{"compound": "lanthanum rhodium silicide LaRh3Si2", "space_group": "Imma", "method": "DFT-r2SCAN", "unit cell volume (Z = 4) [Å³]": 394.1}